AlPS2Se2 (space group P1, #1) was studied in PET-MAD-S 1.6 (machine-learned potential), where its lowest optical phonon at the zone centre (negative if imaginary) equals 75.51 cm⁻¹. Within r2SCAN meta-GGA, Ga4ZnCdO8 (space group R3m, #160) is found to have a lowest optical phonon at the zone centre (negative if imaginary) of 99.06 cm⁻¹, a mean lattice thermal conductivity at 300 K of 5.553 W/(m K), a lattice thermal conductivity across the c axis at 300 K of 5.590 W/(m K) and a mean lattice thermal conductivity at 300 K with a single isotope of each element of 5.592 W/(m K). Within r2SCAN meta-GGA, Ga2STe2 (space group Imm2, #44) (at a pressure of 4 GPa) is found to have a lowest optical phonon at the zone centre (negative if imaginary) of 63.93 cm⁻¹, a mean electronic relative permittivity of 8.594 and a long-wavelength refractive index (mean over directions) of 2.932. D022 Al3V ((110) biaxial strain, ε = +1%) was studied in DFT (PBEsol), where its lowest optical phonon at the zone centre (negative if imaginary) equals 213.5 cm⁻¹. Within MACE-MPA-0 (machine-learned potential), WTl2O4 (space group I-42m, #121) is found to have a lowest optical phonon at the zone centre (negative if imaginary) of 30.43 cm⁻¹. Within MACE-MPA-0 (machine-learned potential), Sc4Sb3S (space group Cmmm) is found to have a lowest optical phonon at the zone centre (negative if imaginary) of 66.32 cm⁻¹. ZrTa2N3 (space group P63/mmc, #194) was studied in PET-MAD-S 1.6 (machine-learned potential), where its lowest optical phonon at the zone centre (negative if imaginary) equals 64.70 cm⁻¹. Within AM05, TaAs (space group I41md) is found to have a lowest optical phonon at the zone centre (negative if imaginary) of 126.1 cm⁻¹. 4H hexagonal Ag (+1.2% [11-20] uniaxial strain) was studied in EAM (force field), where its lowest optical phonon at the zone centre (negative if imaginary) equals 54.28 cm⁻¹. Within rVV10, SO2 (space group Aea2) (at 2 GPa) is found to have a lowest optical phonon at the zone centre (negative if imaginary) of 87.45 cm⁻¹. Within DFT (PBEsol), In3GaSb4 (space group P-4m2) is found to have a lowest optical phonon at the zone centre (negative if imaginary) of 34.49 cm⁻¹, a mean lattice thermal conductivity at 300 K of 9.743 W/(m K), a lattice thermal conductivity across the c axis at 300 K of 10.20 W/(m K), a lattice thermal conductivity along the c axis at 300 K of 8.829 W/(m K) and a mean lattice thermal conductivity at 300 K with a single isotope of each element of 9.810 W/(m K). Within rVV10, Te4As3PI4 (space group P3m1) (+1.6% uniaxial strain along [1-100]) is found to have a lowest optical phonon at the zone centre (negative if imaginary) of 57.93 cm⁻¹. Within r²SCAN+D3(BJ), WNbSSe3 (space group P3m1, #156) is found to have a lowest optical phonon at the zone centre (negative if imaginary) of 22.63 cm⁻¹. Sr4Ba3O7 (space group Immm, #71) (-2.4% [001] uniaxial strain) was studied in DFT (PBEsol), where its lowest optical phonon at the zone centre (negative if imaginary) equals 35.90 cm⁻¹, its mean electronic relative permittivity equals 4.086 and its long-wavelength refractive index (mean over directions) equals 2.021. NbW2Mo9 (space group Immm) was studied in PET-OMat-S (machine-learned potential), where its lowest optical phonon at the zone centre (negative if imaginary) equals 130.5 cm⁻¹. Within HSE06 hybrid DFT, stannite-type SnZnAg2S4 is found to have a lowest optical phonon at the zone centre (negative if imaginary) of 49.47 cm⁻¹. Within DFT (PBEsol), Ni4RuTa (space group F-43m, #216) is found to have a lowest optical phonon at the zone centre (negative if imaginary) of 108.5 cm⁻¹. LaMoGeN (space group P4/nmm) was studied in PET-OMat-S (machine-learned potential), where its lowest optical phonon at the zone centre (negative if imaginary) equals 32.81 cm⁻¹. Ga2BN3 (space group Imm2, #44) was studied in MACE-MPA-0 (machine-learned potential), where its lowest optical phonon at the zone centre (negative if imaginary) equals 158.6 cm⁻¹. Within DFT-LDA, CdBaOSe (space group P63mc, #186) ((0001) biaxial strain, ε = -0.75%) is found to have a lowest optical phonon at the zone centre (negative if imaginary) of 44.36 cm⁻¹, a mean electronic relative permittivity of 5.746, a long-wavelength refractive index (mean over directions) of 2.397 and a birefringence (extraordinary less ordinary index) of -0.278. Ti2ZrHfN2 (space group Pm, #6) was studied in DFT (PBEsol), where its lowest optical phonon at the zone centre (negative if imaginary) equals 55.01 cm⁻¹, its electron-phonon coupling constant λ equals 0.389 and its electrons' mean free path at 300 K equals 5.115 nm. Within HSE06 hybrid DFT, Ga3InP2Sb2 (space group Pm, #6) (-3% [100] uniaxial strain) is found to have a lowest optical phonon at the zone centre (negative if imaginary) of 19.49 cm⁻¹. CaCuTeF (space group P4/nmm) (+1.5% biaxial strain in the (001) plane) was studied in SevenNet-0 (machine-learned potential), where its lowest optical phonon at the zone centre (negative if imaginary) equals -37.32 cm⁻¹. Within PET-OMAD-S (machine-learned potential), AlV2C (space group R3m, #160) is found to have a lowest optical phonon at the zone centre (negative if imaginary) of 189.3 cm⁻¹. Experiment gives SiO2 (amorphous) an electronic permittivity of 2.13 (293 K, square of refractive index) and a refractive index of 1.46 (glass). Within DFT (PBEsol), SiO2 (space group P1, #1) is found to have a lowest optical phonon at the zone centre (negative if imaginary) of 50.40 cm⁻¹, a mean electronic relative permittivity of 2.051 and a long-wavelength refractive index (mean over directions) of 1.432. Within DFT (PBEsol), InGaBAlP4 (space group Pm) (-1.2% uniaxial strain along [001]) is found to have a lowest optical phonon at the zone centre (negative if imaginary) of 57.93 cm⁻¹. Within HSE12, Ge4Si3C (space group P3m1) is found to have a lowest optical phonon at the zone centre (negative if imaginary) of 67.80 cm⁻¹. LiO2Cl (space group Cmcm) was studied in HSE06+D3, where its lowest optical phonon at the zone centre (negative if imaginary) equals 51.30 cm⁻¹. Zn3Ni2Co (space group P4/mmm, #123) was studied in DFT (PBEsol), where its lowest optical phonon at the zone centre (negative if imaginary) equals 135.7 cm⁻¹. Cs2SiGeH6 (space group Pm) (on the lattice of Rb2SiGeH6) was studied in DFT (PBEsol), where its lowest optical phonon at the zone centre (negative if imaginary) equals 31.23 cm⁻¹, its mean electronic relative permittivity equals 4.356 and its long-wavelength refractive index (mean over directions) equals 2.087. Hf3WAl2 (space group P-3m1) was studied in MACE-MPA-0 (machine-learned potential), where its lowest optical phonon at the zone centre (negative if imaginary) equals 88.19 cm⁻¹. BSi2As (space group I-42d, #122) (+1.5% biaxial strain parallel to (001), zero out-of-plane strain) was studied in SOGGA, where its lowest optical phonon at the zone centre (negative if imaginary) equals 141.0 cm⁻¹.